Computed values

crystal; space group; functional; DOS(E_F) [per eV per atom]
Fe₂Cr; I4/mmm, #139; r2SCAN; 0.77
AlV₁₂Sb₃; Pmmm, #47; r2SCAN; 0.88